First-principles data

tetragonal WGe2 [I4/mmm, No. 139] by BEEF-vdW → mean density of states in a window of roughly ±0.4 eV centred on E_F 0.266 states/eV per atom
rhombohedral HfInSe2 [R3m, No. 160], neutral Se vacancy (V_{Se}) (site 1 of 2), simulation box of 28 atoms by r²SCAN → mean density of states in a window of roughly ±0.4 eV centred on E_F 0.429 states/eV per atom
trigonal Y3PTe2 [P-3m1, No. 164] by MS-PBEl → mean density of states in a window of roughly ±0.4 eV centred on E_F 0.454 states/eV per atom
tetragonal Ti4GeSi7 [P4mm, No. 99] by HSE06 → mean density of states in a window of roughly ±0.4 eV centred on E_F 0.550 states/eV per atom
monoclinic Zr2NiSi2 [C2/m, No. 12], In substitutional on Si (In_{Si}) (4-fold site), 1-in-12 replacement by r2SCAN+rVV10 (remark: doubtful: the average over energy may be far from the value at the Fermi level itself, and can even change the other way) → mean density of states in a window of roughly ±0.4 eV centred on E_F 0.509 states/eV per atom
Pd5Al7 [I4mm] by PBEsol → mean density of states in a window of roughly ±0.4 eV centred on E_F 0.329 states/eV per atom
tetragonal V2Co2Au [P4/mbm, No. 127], neutral Au vacancy (Vac_{Au}), simulation box of 30 atoms by HSE06 → mean density of states in a window of roughly ±0.4 eV centred on E_F 0.557 states/eV per atom
WC-type ZrTe, In substitutional on Zr (In_{Zr}), 1-in-18 replacement by HSE06 → mean density of states in a window of roughly ±0.4 eV centred on E_F 0.201 states/eV per atom
tetragonal MnPdAl2 [P4/mmm, No. 123] by WC → mean density of states in a window of roughly ±0.4 eV centred on E_F 0.499 states/eV per atom, electron spin polarization in an energy window around E_F -22.13 %, largest local magnetic moment (spin contribution) 2.299 Bohr magnetons
hexagonal LaAuAs [P63/mmc, No. 194], Sn substitutional on As (Sn_{As}), 1-in-8 replacement by LDA → mean density of states in a window of roughly ±0.4 eV centred on E_F 0.667 states/eV per atom
orthorhombic CuCoSnSe4 [Imma, No. 74], constrained to the CuCoSnS4 lattice by AM05 → mean density of states in a window of roughly ±0.4 eV centred on E_F 0.318 states/eV per atom
orthorhombic Ti15In6Bi2As [Fmmm, No. 69] by OFR2 → mean density of states in a window of roughly ±0.4 eV centred on E_F 0.892 states/eV per atom
Sc4CoAl3 [P4/mmm], Ir substituting for Co, 1 in 4 by r²SCAN → mean density of states in a window of roughly ±0.4 eV centred on E_F 0.396 states/eV per atom, electron spin polarization in an energy window around E_F 16.64 %, total spin magnetic moment of the cell 2.539 Bohr magnetons, largest local magnetic moment (spin contribution) 1.536 Bohr magnetons
triclinic La3Au8In3 [P-1, No. 2], neutral Au-on-La antisite defect (Au_{La}) (17-fold site), simulation box of 28 atoms by HSE06 → mean density of states in a window of roughly ±0.4 eV centred on E_F 0.393 states/eV per atom
cubic perovskite BaNbO3 [Pm-3m, No. 221] by r²SCAN → mean density of states in a window of roughly ±0.4 eV centred on E_F 0.256 states/eV per atom
orthorhombic MgZnRhO4 [Imma, No. 74], Ir substitutional on Rh (Ir_{Rh}), 1-in-4 replacement by LDA → mean density of states in a window of roughly ±0.4 eV centred on E_F 0.574 states/eV per atom, electron spin polarization in an energy window around E_F -1.38 %, total spin magnetic moment of the cell 0.714 Bohr magnetons, largest local magnetic moment (spin contribution) 0.550 Bohr magnetons